{"compound": "1T-vanadium(IV) sulfide (VS2)", "system": "at 3 GPa", "method": "PBEsol+DMFT", "Sommerfeld coefficient [mJ/(mol K²)]": 6.840}
{"compound": "La4CoBi2", "space_group": "I4/mmm", "method": "PBEsol+DMFT", "Sommerfeld coefficient [mJ/(mol K²)]": 15.995}
{"compound": "TiSeSN3Cl2", "space_group": "P-1", "method": "PBEsol+DMFT", "Sommerfeld coefficient [mJ/(mol K²)]": 2.784}
{"compound": "Al3NiPdPtZr3", "space_group": "P-6", "method": "PBEsol+DMFT", "Sommerfeld coefficient [mJ/(mol K²)]": 6.534}